DFT results

Hf8PtAu15Al8 (space group F-43m)
functional: revTPSS
remark: doubtful
density of states within about 0.4 eV of the Fermi level: 0.278 states/eV per atom

AlPd4Ti3 (space group Pmma), neutral missing Ti atom (site 3 of 3), 32-atom cell
functional: r2SCAN+rVV10
density of states within about 0.4 eV of the Fermi level: 0.747 states/eV per atom
spin polarisation near the Fermi level: 26.30 %
net spin moment of the cell: 8.795 μB
largest spin moment on one atom: 0.817 μB

Sr2Ag3Zn (space group Fmmm), Ga substituting for Zn, 1 in 6
functional: r2SCAN+SOC
density of states within about 0.4 eV of the Fermi level: 0.514 states/eV per atom

Al2Y8Zn (space group P-1), Sr-for-Y substitution (next to 2 Al, 10 Y and 1 Zn), 1 in 24
functional: DFT-r2SCAN
density of states within about 0.4 eV of the Fermi level: 0.960 states/eV per atom

Ba2CaScSb2 (space group P-4m2)
functional: DFT-HSE06
remark: doubtful: the average over energy may be far from the value at the Fermi level itself, and can even change the other way
density of states within about 0.4 eV of the Fermi level: 0.905 states/eV per atom

Ba2CoO6P (space group Fm-3m), no spin
functional: TASK
density of states within about 0.4 eV of the Fermi level: 0.592 states/eV per atom

BMn2 (space group Fddd), +1.2% shear strain between [001] and [100]
functional: DFT-r2SCAN
density of states within about 0.4 eV of the Fermi level: 0.934 states/eV per atom
energy relative to the unstrained cell: 0.700 meV/atom
shear stress: 2.163 GPa

InNb12Pd3 (space group Pmmm), neutral missing Nb atom (site 1 of 5), 32-atom cell
functional: DFT-HSE06
density of states within about 0.4 eV of the Fermi level: 0.773 states/eV per atom

Rh4NiSi2 (space group R-3m), Ge substituting for Si, 1 in 8
functional: DFT-r2SCAN
density of states within about 0.4 eV of the Fermi level: 0.736 states/eV per atom

Hf2N4TiV (space group R-3m)
functional: DFT-HSE06
density of states within about 0.4 eV of the Fermi level: 0.361 states/eV per atom

Pd6Ag2Ge (space group P-62m)
functional: OFR2
density of states within about 0.4 eV of the Fermi level: 0.558 states/eV per atom

PdPtAg2 (space group F222)
functional: DFT-HSE06
density of states within about 0.4 eV of the Fermi level: 0.368 states/eV per atom
highest zone-centre vibration of the computed cell: 194.2 cm⁻¹
energy of mixing from PdAg and PtAg in the I41/amd structure: 6.721 meV/atom

Hf4RhZn (space group P4/mmm), Ti-for-Hf substitution (13-fold site), 1 in 16
functional: DFT-r2SCAN
density of states within about 0.4 eV of the Fermi level: 0.609 states/eV per atom

NbMoCN (space group P-6m2)
functional: DFT-r2SCAN
density of states within about 0.4 eV of the Fermi level: 0.352 states/eV per atom

SrMg8Zn4 (space group C2/m), neutral Mg-on-Zn antisite, 26-atom cell
functional: HISS
remark: doubtful
density of states within about 0.4 eV of the Fermi level: 0.317 states/eV per atom

TaMo3Se7Te (space group P3m1), at 3 GPa
functional: BEEF-vdW
density of states within about 0.4 eV of the Fermi level: 0.262 states/eV per atom

FeHf4Pt (space group P4/mcc), Al-for-Fe substitution, 1 in 4
functional: DFT-PBEsol
density of states within about 0.4 eV of the Fermi level: 1.172 states/eV per atom

SiTiZr (space group P4/nmm), 1 + 1 superlattice
functional: DFT-r2SCAN
density of states within about 0.4 eV of the Fermi level: 0.808 states/eV per atom
shear modulus (Hill average): 46.74 GPa
Young's modulus (Hill average): 123.8 GPa
elastic constant C11: 137.4 GPa
elastic constant C12: 109.9 GPa
elastic constant C13: 75.05 GPa

CoRhNi6Cu6 (space group Pm)
functional: r2SCAN-L
density of states within about 0.4 eV of the Fermi level: 0.923 states/eV per atom
spin polarisation near the Fermi level: -52.82 %
largest spin moment on one atom: 1.635 μB

InMg5Zn2 (space group Fmmm), neutral O interstitial, 32-atom cell
functional: TM
density of states within about 0.4 eV of the Fermi level: 0.376 states/eV per atom

AgAl2Cu2 (space group P4/mbm), neutral missing Cu atom, 40-atom cell
functional: vdW-DF2
density of states within about 0.4 eV of the Fermi level: 0.265 states/eV per atom

Al4Co3Cu (space group P2/m)
functional: WC
density of states within about 0.4 eV of the Fermi level: 0.556 states/eV per atom

fluorite-type PtAl2 (space group Fm-3m)
functional: DFT-PBEsol
density of states within about 0.4 eV of the Fermi level: 0.393 states/eV per atom
shear modulus (Hill average): 41.62 GPa
Young's modulus (Hill average): 113.5 GPa
elastic constant C11: 185.8 GPa
elastic constant C12: 115.6 GPa
elastic constant C44: 46.63 GPa

AsBaNb (space group P4/nmm), neutral Ba self-interstitial, 48-atom cell
functional: r2SCAN+SOC
density of states within about 0.4 eV of the Fermi level: 0.469 states/eV per atom

Ti5CuSb2 (space group I4/mcm)
functional: r2SCAN-L
density of states within about 0.4 eV of the Fermi level: 1.146 states/eV per atom

CGeY3 (space group Cmcm)
functional: mBEEF
density of states within about 0.4 eV of the Fermi level: 0.663 states/eV per atom

L21 Co2GeMn, Ga-for-Mn substitution, 1 in 8
functional: DFT-r2SCAN
density of states within about 0.4 eV of the Fermi level: 0.401 states/eV per atom
net spin moment of the cell: 36.42 μB
largest spin moment on one atom: 3.289 μB

Fe2BC3 (space group Fmm2)
functional: DFT-r2SCAN
density of states within about 0.4 eV of the Fermi level: 0.334 states/eV per atom
spin polarisation near the Fermi level: -55.14 %
largest spin moment on one atom: 2.766 μB

PtSiZr4 (space group P4/mcc)
functional: r2SCAN+rVV10+SOC
density of states within about 0.4 eV of the Fermi level: 0.893 states/eV per atom

B27 SiTi
functional: DFT-r2SCAN
density of states within about 0.4 eV of the Fermi level: 0.371 states/eV per atom

C3Hf8N3 (space group P-1), neutral missing Hf atom (site 2 of 5), 28-atom cell
functional: DFT (LDA)
density of states within about 0.4 eV of the Fermi level: 0.385 states/eV per atom

MgTi2Pd4Zn (space group R-3m), neutral Pd-on-Mg antisite, 32-atom cell
functional: HISS
density of states within about 0.4 eV of the Fermi level: 0.577 states/eV per atom